Computed values

Compound  Space group  Theory  Remark  Result
BaSmCuSe2S  Cmcm, no. 63  r²SCAN+rVV10  4f levels left out  E_hull 0.0 meV/atom; ρ_calc 6.00 g/cc
W4B3  C2/m  r²SCAN  -  tungsten 5d density of states at the Fermi energy per eV per tungsten atom 0.68; boron 2p density of states at the Fermi energy per eV per boron atom 0.10